Calculated properties

formula; symmetry; method; remark; result
lithium metaaluminate; P63/mmc, hexagonal; GGA-PBE; -; volume of the unit cell (8 atoms) 79.95 Å³
Ga2NP; P-4m2, tetragonal; PET-OMat-S (machine-learned potential); -; "volume of the unit cell (4 atoms) 63.85 Å³; volume per atom 15.96 Å³"
CsSrBiO3; P3; r²SCAN; -; "volume of the unit cell 272.0 Å³; number of atoms in the cell 12"
silver(I) selenide; I4/mmm, tetragonal; PBE+D3(BJ); -; "volume of the unit cell 126.8 Å³; number of atoms in the cell 6"
NiCu2Zn; P4/mmm, tetragonal; GGA-PBEsol; -; "volume of the unit cell 45.58 Å³; number of formula units Z 1"
SiMoN2F4; Amm2; PBE+D3(BJ); -; "volume of the unit cell (16 atoms) 232.3 Å³; volume per atom 14.52 Å³"
Nb8Re; I4/mmm, tetragonal; r2SCAN+rVV10; -; "volume of the unit cell 313.5 Å³; number of formula units Z 2"
VPt2Ge; I4/mmm; GGA-PBEsol; not the ground state; "volume of the unit cell (8 atoms) 115.7 Å³; volume per atom 14.46 Å³"
Ba2In6BiSb; Amm2, orthorhombic; vdW-DF2; -; "volume of the unit cell (20 atoms) 797.1 Å³; volume per atom 39.85 Å³"
Nowotny–Juza LiMgAs; -; r²SCAN; -; "volume of the unit cell 233.4 Å³; number of atoms in the cell 12"
W2Pt2AlCu; P21/m; r²SCAN; -; volume of the unit cell (Z = 2) 176.2 Å³
BaGaSi; P4/nmm, tetragonal; HSE; -; "volume of the unit cell 167.2 Å³; number of atoms in the cell 6"